monoclinic Bi₄Sb₃Se (Pm, #6) by OFR2 → formation energy -0.04 eV/atom
cubic ZrRuMnAl (F-43m, #216) by RPA@PBEsol (remark: doubtful: it includes the strain energy of another functional's geometry) → formation energy -0.46 eV/atom
rhombohedral Cu₃Co₃S₈ (R-3m, #166) by r²SCAN → formation energy -0.41 eV/atom
half-Heusler LiZnSb by r²SCAN → formation energy -0.45 eV/atom